When AlCoFe in P3m1 is calculated with r2SCAN, harmonic, the highest frequency in the r²SCAN phonon dispersion is 398 1/cm, the softest cell-doubling zone-boundary phonon in r2SCAN (imaginary frequencies given as negative) is 71 1/cm, the upper bound over lower bound of the lowest forbidden phonon frequency range (DFT-r2SCAN, 1 if there is none) is 1.14 and the volumetric heat capacity at 298 K in the harmonic approximation (r2SCAN) is 3.15 MJ/(m³·K).

When ordered Mg0.4Cd0.6Se in I-4m2 is calculated with r2SCAN+rVV10, the hole effective mass mh* in the (001) plane is 0.85 m₀ and the c-axis hole effective mass is 1.7 m₀.

When holes in La3BiTe3 in R-3 is calculated with HSE06 + spin-orbit coupling, the 600 K Seebeck coefficient when doped to 1e+18 carriers per cubic centimeter is 324 μV/K, the 600 K Seebeck coefficient when doped to 1e+19 carriers per cubic centimeter is 382 μV/K, the 600 K Seebeck coefficient when doped to 1e+20 carriers per cubic centimeter is 198 μV/K and the 600 K Seebeck coefficient when doped to 1e+21 carriers per cubic centimeter is 44 μV/K.

When Al2InSc2 in Cmmm is calculated with r2SCAN, the CIE L* is 77, the a* coordinate in CIELAB color space is 1, the b* (CIELAB color) is 4 and the CIELAB chroma C* is 4.

When PtRuMoW in Pmmm is calculated with r2SCAN, the elastic shear modulus is 172 GPa, the Young's modulus of elasticity is 436 GPa, the Poisson's ratio (μ) is 0.27, the crystallographic density Dx is 16.1 g/cc, the bulk modulus B is 315 GPa and the universal elastic anisotropy index is 0.87.

When Ti3GaC in Cmmm is calculated with r2SCAN, the elastic modulus c11 is 274 GPa, the elastic modulus c12 is 98.7 GPa, the elastic modulus c13 is 68.8 GPa, the elastic modulus c22 is 254 GPa, the elastic modulus c23 is 65.3 GPa and the elastic modulus c33 is 347 GPa.

We ran r2SCAN and r2SCAN+rVV10 on La5InSe8 in I-4 and found that its highest infrared-active longitudinal optical mode frequency is 207 1/cm.

We ran r2SCAN+rVV10 on Ba6PN2 in C2/m and found that its average volume of barium atoms by Bader partitioning is 45.3 Å3, its average volume of phosphorus atoms by Bader partitioning is 39.7 Å3 and its average volume of nitrogen atoms by Bader partitioning is 21.2 Å3.

We ran r2SCAN on columbite-type zinc metavanadate (absolute temperature 600 K) and found that its wavenumber below which vibrational modes carry 50% of the heat current is 75 1/cm and its wavenumber below which vibrational modes carry 90% of the heat current is 389 1/cm.

When Y2NF3 in P2/c is calculated with r2SCAN, the calculated lowest direct bandgap is 3.25 eV.

We ran r2SCAN on monoclinic IrSrO3 and found that its average partial charge on strontium by Bader partitioning is 1.64 e, its average partial charge on iridium by Bader partitioning is 1.69 e and its average partial charge on oxygen by Bader partitioning is -1.11 e.

When CaCuAu4 in C2/m is calculated with r2SCAN, the imaginary part of the interband dielectric function at 0.5 eV is 71, the imaginary part of the interband dielectric function at 0.75 eV is 52, the imaginary part of the interband dielectric function at 1 eV is 42, the imaginary part of the interband dielectric function at 1.25 eV is 30, the imaginary part of the interband dielectric function at 1.5 eV is 23 and the imaginary part of the interband dielectric function at 2 eV is 13.

We ran r2SCAN on Zn3HfMg2 (110) in P4/mmm (slab thickness = 8.9 Å) and found that its E_surf is 1.15 J m⁻².

We ran HSE06 + spin-orbit coupling on holes in PbBi6O20P4 in P-1 and found that its 900 K Seebeck coefficient when doped to 1e+18 carriers per cubic centimeter is 781 μV/K, its 900 K Seebeck coefficient when doped to 1e+19 carriers per cubic centimeter is 583 μV/K, its 900 K Seebeck coefficient when doped to 1e+20 carriers per cubic centimeter is 385 μV/K and its 900 K Seebeck coefficient when doped to 1e+21 carriers per cubic centimeter is 191 μV/K.

We ran HSE06 on Cr4N in Cmmm (external pressure of 5 GPa) and found that its frequency of the lowest Γ-point optical mode (negative values denote imaginary frequencies) is -188.3 1/cm.

We ran r2SCAN+U+rVV10 on AlMnCl6 in C2 and found that its energy above the ground-state hull is 11 meV atom⁻¹ and its crystallographic density Dx is 2.69 g/cc.

We ran r2SCAN on half-Heusler CoNbSb and found that its bulk modulus B is 168 GPa.

When K2CrCl5·H2O in Pnma is calculated with r2SCAN+U, the largest spin magnetic moment in an atom-centered sphere is 2.50 μB and the altermagnetic stabilisation energy, min E_other − min EAM is -0.6 meV per magnetic atom.

We ran r2SCAN on Zn3RuLa4 in I4/mmm and found that its heat of formation is -0.29 eV per atom.

When PdRh2Cr in R-3m is calculated with r2SCAN, the Cr 3d orbital occupancy per atom is 4.9, the mean energy of the filled chromium 3d states measured from the Fermi level is -2.26 eV, the Rh 4d orbital occupancy per atom is 8.2, the mean energy of the filled rhodium 4d states measured from the Fermi level is -2.83 eV, the Pd 4d orbital occupancy per atom is 9.3 and the mean energy of the filled palladium 4d states measured from the Fermi level is -2.76 eV.

We ran r2SCAN with HSE06 band edges on F on O's site in Cu2InGaO4 in P-3m1 (site 2d at 1/3 2/3 0.42, in the growth that favours it most) and found that its formation energy (EF = Eg/2) is 1.22 eV.

When NiSc4Si8 in Pmm2 is calculated with r2SCAN, the elastic modulus c44 is 78.0 GPa, the elastic modulus c55 is 87.5 GPa and the elastic modulus c66 is 92.8 GPa.

We ran r2SCAN with HSE06 band edges on a Sr vacancy defect (VSr) in BiSrO2Br in Cmcm and found that its (-2/-1) level relative to the valence band maximum is 1.14 eV and its (-2/-1) level's depth below the conduction band minimum is 3.11 eV.

When Sn3Sr7O2 in Cmmm is calculated with r2SCAN, the first-neighbor distance r(Sr–O) is 2.53 Å and the first-neighbor distance r(Sr–Sn) is 3.48 Å.